Simulation summary

Within vdW-DF2, the (001) facet of monoclinic Al2 Au5 Zn2 in No. 12 (20.7 Å film) is found to have a work function of 4.74 eV. Within r²SCAN, the (10-10) facet of hexagonal La1 Ni1 Zn1 in No. 189 (La termination above Ni) is found to have a work function of 2.63 eV. Within PBEsol, the (101) surface of La5Ga4Al in P4/mmm (10.9 Å film) is found to have a work function of 3.23 eV. The (0001) facet of rhombohedral Al7 Ca3 Cu2 in No. 166 (half a layer of Al termination above Ca) was studied in r²SCAN, where its work function equals 2.91 eV. Within r²SCAN, the (101) surface of HoAu4 in I4/m (ending in Au over Au and Ho) is found to have a work function of 4.73 eV. The (101) facet of tetragonal Bi1 In4 Te2 in No. 141 was studied in r²SCAN+rVV10, where its work function equals 4.20 eV. Within r²SCAN, the (10-10) facet of hexagonal Ga1 Ni1 U1 in No. 189 (Ga1 Ni1 U1 termination above Ga) is found to have a work function of 3.18 eV. A (10-10) film of LiYCu2P2 (about 14 Å thick, with Au for the outermost Cu) was studied in rMS-RPBEl, where its work function equals 4.19 eV. The (110) facet of tetragonal Mn1 Pd4 in No. 87 (half a layer of Pd termination above Mn) was studied in r²SCAN, where its work function equals 4.27 eV. Within HSE12s, the (010) facet of orthorhombic Al2 In1 Ir2 Ni1 Ti3 in No. 38 (18.7 Å film) is found to have a work function of 4.30 eV. Within r²SCAN, the (101) surface of Ce5Tl3 in I4/mcm (ending in Ce over Ce) is found to have a work function of 2.78 eV. The (10-10) surface of Mg3In in P63/mmc (ending in MgIn over 2 Mg) was studied in r²SCAN, where its work function equals 3.91 eV. The (101) facet of tetragonal Co3 P1 in No. 129 was studied in PBEsol, where its work function equals 4.72 eV. A (001)-oriented slab of Hf2 Ta3 (about 9 Å thick ({433} on the underlying cubic axes)) was studied in vdW-DF3-opt1, where its work function equals 3.62 eV. Within r²SCAN, the (0001) facet of hexagonal N4 Ti6 Zn1 in No. 194 is found to have a work function of 3.68 eV. The (001) surface of LaZnGa3 in P21/m (22.8 Å film) was studied in HISS, where its work function equals 4.54 eV.